Computed values

Zn2NI (space group Pnma); r2SCAN; vibrational free energy at 50 K: 43 meV/atom; vibrational free energy at 100 K: 37 meV/atom; vibrational free energy at 200 K: 14 meV/atom; vibrational free energy at 298 K: -18 meV/atom; vibrational free energy at 600 K: -157 meV/atom; vibrational free energy at 1000 K: -398 meV/atom
TlTi2(PO4)3 (space group R-3c); r2SCAN; vibrational free energy at 50 K: 88 meV/atom; vibrational free energy at 100 K: 86 meV/atom; vibrational free energy at 200 K: 77 meV/atom; vibrational free energy at 298 K: 62 meV/atom; vibrational free energy at 600 K: -18 meV/atom; vibrational free energy at 1000 K: -174 meV/atom
BaZnBe2(BO3)2F2 (space group P-3); r2SCAN; vibrational free energy at 50 K: 96 meV/atom; vibrational free energy at 100 K: 95 meV/atom; vibrational free energy at 200 K: 88 meV/atom; vibrational free energy at 298 K: 75 meV/atom; vibrational free energy at 600 K: 5 meV/atom; vibrational free energy at 1000 K: -138 meV/atom
InAl₂Sb₃ (space group No. 9); r2SCAN+rVV10; vibrational free energy at 50 K: 31 meV/atom; vibrational free energy at 100 K: 26 meV/atom; vibrational free energy at 200 K: 4 meV/atom; vibrational free energy at 298 K: -28 meV/atom; vibrational free energy at 600 K: -170 meV/atom; vibrational free energy at 1000 K: -417 meV/atom
RbSmP₄O₁₂ (space group No. 15); r2SCAN; vibrational free energy at 50 K: 93 meV/atom; vibrational free energy at 100 K: 92 meV/atom; vibrational free energy at 200 K: 82 meV/atom; vibrational free energy at 298 K: 67 meV/atom; vibrational free energy at 600 K: -12 meV/atom; vibrational free energy at 1000 K: -167 meV/atom
Rb2CuTaSe4 (space group Fddd); r2SCAN+rVV10; vibrational free energy at 50 K: 21 meV/atom; vibrational free energy at 100 K: 14 meV/atom; vibrational free energy at 200 K: -15 meV/atom; vibrational free energy at 298 K: -55 meV/atom; vibrational free energy at 600 K: -222 meV/atom; vibrational free energy at 1000 K: -502 meV/atom
SrHg2F8 (space group I422); r2SCAN; vibrational free energy at 50 K: 39 meV/atom; vibrational free energy at 100 K: 35 meV/atom; vibrational free energy at 200 K: 16 meV/atom; vibrational free energy at 298 K: -12 meV/atom; vibrational free energy at 600 K: -140 meV/atom; vibrational free energy at 1000 K: -369 meV/atom
CsErZnSe3 (space group Cmcm); r2SCAN+rVV10; vibrational free energy at 50 K: 21 meV/atom; vibrational free energy at 100 K: 15 meV/atom; vibrational free energy at 200 K: -12 meV/atom; vibrational free energy at 298 K: -50 meV/atom; vibrational free energy at 600 K: -212 meV/atom; vibrational free energy at 1000 K: -486 meV/atom
YCrOTe2 (space group C2/m); r2SCAN; vibrational free energy at 50 K: 34 meV/atom; vibrational free energy at 100 K: 30 meV/atom; vibrational free energy at 200 K: 11 meV/atom; vibrational free energy at 298 K: -19 meV/atom; vibrational free energy at 600 K: -153 meV/atom; vibrational free energy at 1000 K: -388 meV/atom
GaSiS₃ (space group No. 162); r2SCAN+rVV10; vibrational free energy at 50 K: 48 meV/atom; vibrational free energy at 100 K: 46 meV/atom; vibrational free energy at 200 K: 33 meV/atom; vibrational free energy at 298 K: 11 meV/atom; vibrational free energy at 600 K: -97 meV/atom; vibrational free energy at 1000 K: -297 meV/atom
Ag₂MgGeSe₄ (space group No. 82); r2SCAN+rVV10; vibrational free energy at 50 K: 26 meV/atom; vibrational free energy at 100 K: 19 meV/atom; vibrational free energy at 200 K: -8 meV/atom; vibrational free energy at 298 K: -45 meV/atom; vibrational free energy at 600 K: -202 meV/atom; vibrational free energy at 1000 K: -470 meV/atom
Li4Ta3NbO12 (space group R3); r2SCAN; vibrational free energy at 50 K: 69 meV/atom; vibrational free energy at 100 K: 68 meV/atom; vibrational free energy at 200 K: 61 meV/atom; vibrational free energy at 298 K: 46 meV/atom; vibrational free energy at 600 K: -35 meV/atom; vibrational free energy at 1000 K: -198 meV/atom
NiGeSbO₆ (space group No. 163); r2SCAN+U; vibrational free energy at 50 K: 71 meV/atom; vibrational free energy at 100 K: 70 meV/atom; vibrational free energy at 200 K: 63 meV/atom; vibrational free energy at 298 K: 49 meV/atom; vibrational free energy at 600 K: -30 meV/atom; vibrational free energy at 1000 K: -189 meV/atom
HfTiN2 (space group I41/amd); r2SCAN; vibrational free energy at 50 K: 64 meV/atom; vibrational free energy at 100 K: 63 meV/atom; vibrational free energy at 200 K: 54 meV/atom; vibrational free energy at 298 K: 38 meV/atom; vibrational free energy at 600 K: -49 meV/atom; vibrational free energy at 1000 K: -220 meV/atom
CdGa4As4S (space group R3m); r2SCAN; vibrational free energy at 50 K: 33 meV/atom; vibrational free energy at 100 K: 29 meV/atom; vibrational free energy at 200 K: 10 meV/atom; vibrational free energy at 298 K: -20 meV/atom; vibrational free energy at 600 K: -153 meV/atom; vibrational free energy at 1000 K: -389 meV/atom
ilmenite-type ZnTiO₃ (space group No. 148); r2SCAN; vibrational free energy at 50 K: 67 meV/atom; vibrational free energy at 100 K: 66 meV/atom; vibrational free energy at 200 K: 58 meV/atom; vibrational free energy at 298 K: 43 meV/atom; vibrational free energy at 600 K: -40 meV/atom; vibrational free energy at 1000 K: -205 meV/atom